DFT results

Crystal	Space group	Case	Functional	Remark	Result
Mg$_{6}$Pt$_{2}$Ag	P$\bar{3}$m1, trigonal	-	optPBE-vdW	doubtful: it includes the strain energy of another functional's geometry	energy of formation -0.51 eV/atom
SrGaSbO$_{5}$	C2/c, monoclinic	negative charge carriers (e⁻)	r2SCAN with spin–orbit coupling	-	Seebeck coefficient at 600 K (doping 1e+18 per cm³) -448 μV/K; Seebeck coefficient at 600 K (doping 1e+19 per cm³) -254 μV/K; Seebeck coefficient at 600 K (doping 1e+20 per cm³) -94 μV/K
Ba$_{2}$Zn$_{3}$Ga	Cm, monoclinic	-	DFT (r2SCAN)	-	elastic constant (C46) 6.3 GPa
PbSc2Te4	P2/m	-	DFT (r2SCAN)	-	shear modulus 24 GPa; Young's modulus 61 GPa
FeSiP$_{6}$	C2/m, monoclinic	-	DFT (r2SCAN)	-	field gradient Vzz (Fe) 1.94 ×10²¹ V/m²; field gradient's asymmetry (Fe) 0.78; field gradient Vzz (Si) -0.70 ×10²¹ V/m²; field gradient's asymmetry (Si) 0.87
Sr$_{4}$CuMn$_{2}$O$_{9}$	P1, triclinic	-	r2SCAN+U shifted to the HSE06 gap	-	refractive index at 589 nm (at 16° from b) 2.06; refractive index at 589 nm (at 45° from c) 2.07; refractive index at 589 nm (along a) 2.21
MgWO$_{4}$(11$\bar{1}$) [P2/c] deposited on CuI(10$\bar{1}$0) [P6$_{3}$mc]	-	-	r2SCAN+rVV10 with HSE06 band edges	-	valence offset (film less substrate) -3.73 eV; conduction offset (film less substrate) -1.51 eV
Pd$_{2}$PtZn$_{3}$	P4/mmm, tetragonal	-	DFT (r2SCAN)	-	bulk modulus 172 GPa
CsUVO6	P21/c	(001) surface, ending in O over V, from the bulk band edges	hybrid DFT (HSE06)	-	surface electron affinity 4.03 eV
BaPt$_{4}$Zn$_{9}$	I4/mcm, tetragonal	-	DFT (r2SCAN)	-	field gradient Vzz (Ba) 4.95 ×10²¹ V/m²; field gradient's asymmetry (Ba) 0.00; quadrupole coupling size (Ba) 28.2 MHz; highest NQR line (Ba) 14.1 MHz
Y$_{8}$CTe$_{3}$S$_{3}$	R$\bar{3}$m, rhombohedral	-	r2SCAN+rVV10	-	volume 25.4 Å³/atom
Na$_{3}$Rh$_{2}$NpS$_{6}$	C2/m, monoclinic	-	DFT (r2SCAN)	-	electron density of states mass 1.9 m_e; effective density of conduction states at 300 K 6.7e+19 per cm³; distance to the next conduction band of its spin 0.13 eV; hole mass 2.3 m_e; hole density of states mass 3.4 m_e; effective density of valence states at 300 K 1.6e+20 per cm³
BeGeN2	I-42d	interstitial N	r2SCAN with HSE06 band edges	-	transition level above valence band (+2/+1) 0.60 eV; transition level below conduction band (+2/+1) 3.86 eV; transition level above valence band (+1/0) 2.14 eV; transition level below conduction band (+1/0) 2.32 eV; transition level above valence band (0/-1) 2.91 eV; transition level below conduction band (0/-1) 1.55 eV
V$_{13}$S$_{24}$	R$\bar{3}$, rhombohedral	-	hybrid DFT (HSE06)	-	calculated band gap 0.37 eV
Cs$_{2}$Pb$_{2}$ICl$_{5}$	Amm2, orthorhombic	-	r2SCAN+rVV10	-	mean electron mass 0.31 m_e
AgNiGaAl	P4mm, tetragonal	-	hybrid DFT (HSE06)	-	energy of formation -0.29 eV/atom
Sn$_{2}$TaS$_{2}$	P6$_{3}$/mmc, hexagonal	-	r2SCAN+rVV10	-	volume 22.5 Å³/atom
SrCo(PO$_{4}$)$_{2}$	R$\bar{3}$, rhombohedral	-	r2SCAN+U	-	distance to the next valence band of its spin 0.01 eV
PbTa$_{2}$V$_{2}$O$_{11}$	R$\bar{3}$m, rhombohedral	negative charge carriers (e⁻)	r2SCAN with spin–orbit coupling	-	Seebeck coefficient at 600 K (doping 1e+18 per cm³) -654 μV/K; Seebeck coefficient at 600 K (doping 1e+19 per cm³) -457 μV/K; Seebeck coefficient at 600 K (doping 1e+20 per cm³) -270 μV/K; Seebeck coefficient at 600 K (doping 1e+21 per cm³) -134 μV/K
ScNi$_{8}$P$_{2}$	C2/m, monoclinic	-	DFT (r2SCAN)	-	energy of formation -0.51 eV/atom
Cs$_{2}$YPuS$_{4}$	P2/m, monoclinic	-	r2SCAN+rVV10	-	mean Bader basin volume (Cs) 35.6 Å³; mean Bader basin volume (Y) 14.9 Å³; mean Bader basin volume (Pu) 20.8 Å³; mean Bader basin volume (S) 32.1 Å³
BaCaZnAs$_{2}$	Cmc2$_{1}$, orthorhombic	T/K = 600	r2SCAN+rVV10	-	lattice thermal conductivity within one 100 nm grain (a) 1.3 W/(m K); lattice thermal conductivity within one 100 nm grain (b) 0.78 W/(m K); lattice thermal conductivity within one 100 nm grain (c) 0.87 W/(m K)
InBiTa$_{2}$O$_{8}$	P$\bar{1}$, triclinic	(001) in-plane biaxial strain of +1.6%	hybrid DFT (HSE06)	-	lowest optical phonon at the zone centre (negative if imaginary) 44.89 cm⁻¹
Ca$_{4}$ScMg$_{5}$	P4/mmm, tetragonal	-	DFT (r2SCAN)	-	states at the Fermi level 0.77 per eV per atom